First-principles data

Compound & Space group & Theory & Result & experiment \\
\hline
Zr2IrZn16 & No. 160 & r2SCAN & energy above hull 36 meV/atom; cohesive energy 2.44 eV/atom; states at Fermi level 0.25 per eV per atom; unenhanced Sommerfeld coefficient 11.2 mJ/(mol K²); density 8.45 g/cm³; formation energy with spin-orbit coupling -0.222 eV/atom & - \\
CuAsSe & No. 62 & r2SCAN & energy above hull 0.0 meV/atom; cohesive energy 3.27 eV/atom; states at Fermi level 0.09 per eV per atom; unenhanced Sommerfeld coefficient 0.63 mJ/(mol K²); density 5.62 g/cm³ & CuAsSe (Pbcn): density = 5.5 g/cm³ (single crystal, measured density) \\